Computed values

With r2SCAN+rVV10, we obtain for AuRb2H [Cmcm, #63] a volume of the unit cell (Z = 4) of 509.8 Å³ and a volume per atom of 31.86 Å³.
With MEAM (force field), we obtain for AlPt7 [Fm-3m, #225] a cell volume of 472.8 Å³, a number of atoms in the cell of 32 and a volume per atom of 14.77 Å³.
Calculations on B2AlSb3 [I-4m2] with PET-MAD-S 1.6+D3(BJ) (machine-learned potential) yield a unit cell volume of 254.7 Å³, a number of formula units Z of 2 and a volume per atom of 21.23 Å³.
With SevenNet-l3i5 (machine-learned potential), we obtain for ordered Sn0.5Ge0.5O2 [Cmmm, #65] a unit cell volume of 133.8 Å³ and a number of atoms in the cell of 12.
Calculations on Ga4Ni5Ba2 [Cmce, #64] with PBE yield a volume of the conventional unit cell (44 atoms) of 809.2 Å³.
With PBE, we obtain for MgLi6Si2 [P3m1, #156] a volume of the conventional unit cell (Z = 1) of 138.4 Å³ and a volume per atom of 15.38 Å³.
With PET-OMat-S (machine-learned potential), we obtain for Cd3Sn3SSe5 [P3m1, #156] a volume of the conventional unit cell of 398.1 Å³ and a number of atoms in the cell of 12.
With r2SCAN+rVV10, we obtain for PaTm3Tl3S8 [R-3m, #166] a cell volume V (hexagonal axes) of 1210 Å³ and a number of formula units Z of 3.
With PET-OMAD-S+D3(BJ) (machine-learned potential), we obtain for SnPb2SiCl12 [C2, #5] a conventional cell volume of 917.7 Å³ and a number of formula units Z of 2.
With r2SCAN, we obtain for ZrWSn2Se4S4 [P-1] a unit cell volume of 301.4 Å³, a number of atoms in the cell of 12 and a volume per atom of 25.12 Å³.
Calculations on Li5NaCl4Br2 [C2/m, #12] with PBEsol yield a unit cell volume of 444.2 Å³ and a number of formula units Z of 2.
Calculations on SiCN2 [Pmn2_1, #31] with PET-OMat-S (machine-learned potential) yield a unit-cell volume of 73.20 Å³, a number of formula units Z of 2 and a volume per atom of 9.149 Å³.
With PBE, we obtain for fcc titanium a unit-cell volume (4 atoms) of 69.40 Å³ and a volume per atom of 17.35 Å³.
With PBEsol, we obtain for BaScCuSe3 [Cmcm] a cell volume of 558.4 Å³ and a number of atoms in the cell of 24.
With PBEsol, we obtain for ZnPdSr2N [P4/mmm, #123] a unit-cell volume (5 atoms) of 104.1 Å³.
Calculations on rock-salt NbC [Fm-3m] with PBEsol yield a volume of the conventional unit cell (8 atoms) of 87.96 Å³ and a volume per atom of 10.99 Å³.
With PBEsol, we obtain for nickel [Fm-3m, #225] a unit-cell volume of 41.53 Å³ and a number of atoms in the cell of 4.
Calculations on ScIn2AlO6 [R3] with PET-OMat-S (machine-learned potential) yield a unit-cell volume (hexagonal axes, Z = 3) of 350.8 Å³.
With PBE+D3(BJ), we obtain for AlBNAs [P-6m2] a cell volume of 59.57 Å³, a number of atoms in the cell of 4 and a volume per atom of 14.89 Å³.
With r2SCAN+rVV10, we obtain for Cs2P3 [Fmmm, #69] a conventional cell volume of 1401 Å³, a number of formula units Z of 8 and a volume per atom of 35.02 Å³.
With LDA, we obtain for Sc2HgSe4 [P-42m, #111] a volume of the unit cell of 190.2 Å³, a number of atoms in the cell of 7 and a volume per atom of 27.18 Å³.
With r2SCAN, we obtain for ordered InAs0.25P0.75 [I-42m, #121] a conventional cell volume (16 atoms) of 422.2 Å³.
With PBEsol, we obtain for SiGeC2 [Cm] a unit cell volume (24 atoms) of 266.2 Å³.
Calculations on Ti2PdZn [P4/mmm] with AM05 yield a unit-cell volume of 60.36 Å³ and a number of atoms in the cell of 4.